Computed values

crystal & symmetry & theory & unit cell volume (9 atoms) [Å³] & volume per atom [Å³] \\
\hline
RaP$_{2}$O$_{6}$ & No. 162 & SCAN & 109.0 & 12.11 \\